When VBr3 (P-1) is calculated with r2SCAN+U+rVV10, the volume of the unit cell is 219.9 Å³, the number of atoms in the cell is 8 and the volume per atom is 27.49 Å³.